DFT results

crystal	space group	case	theory	remark	result	experiment
In4GaP5	R-3m	-	r²SCAN	-	energy of formation -0.1 eV per atom	-
C12H12Cl4AgN2	P-1	-	LDA	doubtful: a missing or small moment may come from starting with too little spin, or none	density of states within about 0.4 eV of the Fermi level 0.085 states/eV per atom	-
Ba2CuCoN2	P42/mnm	-	r²SCAN	-	density 6.11 g/cm³; energy above competing phases 87 meV/atom; cohesive energy 4.15 eV/atom; states at Fermi level 0.30 per eV per atom	-
Sr2ThLi2Se5	C2/m	on the lattice of Sr2ThLi2S5	HSE	-	theoretical smallest direct gap 2.040 eV	-
Ba2In6Ge3	P-62m	-	r²SCAN	-	volume 28 Å³ per atom	-
ZnMnIn4S8	Cm	-	HSE	-	theoretical band gap 1.6 eV	-
BiMo2O7(O3)	P21/m	-	r2SCAN+rVV10	-	electron mass within layers 15 m_e; electron density of states mass 11 m_e; effective density of conduction states at 300 K 8.7e+20 per cm³; distance to the next conduction band of its spin 0.00 eV; distance to the conduction bottom of the other spin 0.43 eV; hole mass 22 m_e	-
crystalline Mo3Al/a-Al2O3, interfacial oxygen 2 nm⁻²	-	-	r²SCAN	a learned potential made the glass	work function of the parted electrode 4.765 eV; unrelaxed work of separation 1.868 J/m²	-
KSr2IO6	P21/c	-	r²SCAN	-	energy above hull 0.0 meV/atom; cohesive energy 4.21 eV/atom; density 4.74 g/cm³; formation energy with spin-orbit coupling -1.926 eV/atom	-
Cu3NbTe3Se	R3m	-	r2SCAN+SOC	The undoped crystal's own electrons and holes change the coefficient by 10 μV/K or more up to 10¹⁸ per cm³ at 900 K, and the second set's often at heavier doping and lower temperature too. Those values hang on the gap, and on giving electrons and holes the same relaxation time. r2SCAN usually makes a gap too narrow. HSE06 gives these bands a gap of 1.40 eV	undoped conductivity over relaxation time (a, 600 K) 0.00047 ×10¹⁸ per Ω m s; undoped conductivity over relaxation time (a, 900 K) 0.020 ×10¹⁸ per Ω m s; undoped conductivity over relaxation time (c, 600 K) 0.00035 ×10¹⁸ per Ω m s; undoped conductivity over relaxation time (c, 900 K) 0.017 ×10¹⁸ per Ω m s	-
Al(100)/Th3P4(100) junction	-	-	r2SCAN+rVV10	this method failed a lab check: work of separation	work of separation 1.30 J/m²	-
BaCuN(100) surface	C2/c	top layer Cu, then Ba and, on the other side, top layer Ba, then N	r²SCAN	-	mean surface energy 1.04 J/m²; mean tensile surface stress averaged over directions 0.2 N/m	-
alpha-manganese thiogallate	-	-	r2SCAN+SOC	-	magnetic anisotropy constant 0.078 MJ/m³; magnetic anisotropy energy 0.071 meV per magnetic atom	-
Pd3Au2Ga2	C2/m	-	PET-OMAD-S (machine-learned potential)	without LO-TO splitting	top optical phonon 217 cm⁻¹	-
zircon-type scandium phosphate	-	-	B3LYP	-	lattice constant a 6.643 Å; lattice constant c 5.820 Å	a = 6.574, c = 5.791 Å (zircon)
RbCuMnBr6	C2	-	r2SCAN+U+rVV10	-	mean spins with what they induce (Cu) 1 μB; mean spins with what they induce (Mn) 4 μB	-
Bi3AlO6	Cmc21	-	r²SCAN	-	powder d 5.01 pm/V; largest d with pump and harmonic polarised alike 6.31 pm/V; Miller ratio 0.053 pm/V	-
Fe3Ir2	C2/m	-	r²SCAN	-	shear modulus 105 GPa; Young's modulus 273 GPa	-
IrPtAg	P4/nmm	-	r²SCAN	-	states at the Fermi level 0.61 per eV per atom	-
CrRu2Ir	P4/mmm	-	r²SCAN	-	resistivity times mean free path along worst axis 5.35 ×10⁻¹⁶ Ω m²; spin polarisation of current 16 %	-
V2Co3Ga	Cmmm	-	r²SCAN	-	resistivity times mean free path along worst axis 135 ×10⁻¹⁶ Ω m²	-
RuAs3O9	P-1	-	r²SCAN	-	hole mass (along a) 3.0 m_e	-
amorphous Si73Mg27 oxynitride with 73% N	-	-	r2SCAN+rVV10	a learned potential made the glass	density 2.95 g/cm³	-
MgV2F6	C2/m	-	LDA	not the ground state; doubtful: it includes the strain energy of another functional's geometry	energy of formation -2.8 eV per atom	-
ZrO2	Pca21	at 600 K	r²SCAN	-	cubic forces at classical thermal displacements percent of harmonic 17; four phonon percent of heat carrying phonons scattering 6; tunnelling percent of conductivity 18	-
AcH3F6	R3m	-	r²SCAN	-	nearest neighbours (H–F) 1.03 Å; nearest neighbours (Ac–F) 2.51 Å	-
VCoSiGe	Pmm2	1 + 1 superlattice	r²SCAN	-	volume 13 Å³ per atom	-
YbRh3B2	P6/mmm	-	r²SCAN	-	mean Bader charge (Yb) 1.42 e; mean Bader charge (Rh) -0.44 e; mean Bader charge (B) -0.05 e	-
K2MnP2O7	P21/c	-	r2SCAN+U	-	energy of formation -2.5 eV per atom	-
Ti7B3	C2/m	-	r²SCAN	-	density 4.57 g/cm³; energy above competing phases 28 meV/atom; cohesive energy 5.64 eV/atom; states at Fermi level 0.49 per eV per atom	-
Bi5Ga3Cl12	R-3c	-	r2SCAN+rVV10	-	distance to the next valence band 0.00 eV	-
RhPt3Zn4	P4/mmm	+3% shear strain between [100] and [001]	GAM	-	density of states within about 0.2 eV of the Fermi level 0.223 states/eV per atom; energy relative to the unstrained cell 4.965 meV/atom; shear stress 3.635 GPa	-